Simulation summary

[r2SCAN] Bi3NbO7 in P-1, no. 2: formation enthalpy = -1.8 eV per atom
[MS-PBEl] Cd2Al2O4Se in P-3m1, no. 164 (remark: doubtful: it includes the strain energy of another functional's geometry): formation enthalpy = -1.7 eV per atom
[r²SCAN+rVV10] Li2CdI4 in I-42m, no. 121: formation enthalpy = -1.1 eV per atom
[r2SCAN] Hf2V4Ge3C3 in C2/c: formation enthalpy = -0.6 eV per atom